Computed values

Crystal	Space group	System	Theory	Result
Hf2Pt3Sc	P4/mmm	-	TM	near-Fermi-level density of states (DOS, window half-width ≈ 0.2 eV) 0.785 states/eV per atom
Pt7Pb	Fm-3m	-	GGA-PBEsol	near-Fermi-level density of states (DOS, window half-width ≈ 0.2 eV) 1.143 states/eV per atom; Voigt–Reuss–Hill shear modulus 51.63 GPa; isotropic Young's modulus in the Voigt–Reuss–Hill (VRH) scheme 144.6 GPa; stiffness matrix element C11 295.0 GPa; stiffness matrix element C12 213.9 GPa; stiffness matrix element C44 60.69 GPa
Rh2Pt7	Fmmm	-	OFR2	near-Fermi-level density of states (DOS, window half-width ≈ 0.2 eV) 1.885 states/eV per atom
LaNi2P2	I4/mmm	+1% equibiaxial strain in (001)	r²SCAN+SOC	near-Fermi-level density of states (DOS, window half-width ≈ 0.2 eV) 0.379 states/eV per atom; strain energy per atom 2.080 meV per atom; mean in-plane stress (negative in compression) 2.168 GPa